{"compound": "ScNbMnCo", "space_group": "P4mm", "method": "PET-OMat-S (machine-learned potential)", "unit cell volume (4 atoms) [Å³]": 59.73, "volume per atom [Å³]": 14.93}
{"compound": "GaRh₂LaGe", "space_group": "#107", "method": "r2SCAN", "volume of the conventional unit cell (Z = 2) [Å³]": 187.8, "volume per atom [Å³]": 18.78}
{"compound": "zinc-blende Si₀.₅Ge₀.₅", "method": "GFN1-xTB (tight binding)", "cell volume V (8 atoms) [Å³]": 185.1}
{"compound": "wurtzite ZnO", "space_group": "P63mc", "method": "LDA", "unit-cell volume (Z = 2) [Å³]": 45.75, "volume per atom [Å³]": 11.44}
{"compound": "spinel MgY₂Te₄", "method": "r2SCAN", "conventional cell volume [Å³]": 1973, "number of atoms in the cell": 56, "volume per atom [Å³]": 35.24}
{"compound": "Ta₂Hf₄N₅", "space_group": "#166", "method": "r2SCAN", "cell volume V (hexagonal axes, Z = 3) [Å³]": 398.6}
{"compound": "K2NaLiO2", "space_group": "Ibam", "method": "r2SCAN", "unit cell volume [Å³]": 349.9, "number of formula units Z": 4}
{"compound": "Ti9C2O4", "space_group": "P-3c1", "method": "r2SCAN", "volume of the conventional unit cell (30 atoms) [Å³]": 340.5}